First-principles data

| Compound | Space group | Theory | Remark | Resistivity at 300 K [μΩ cm] |
|---|---|---|---|---|
| hexagonal NbPdGe | P6₃mc, no. 186 | r²SCAN | doubtful | 161.9 |